Task: estimate the r2SCAN meta-GGA result for EuSbO₂I in Cmcm.
Answer: V/N 21.9 A^3/atom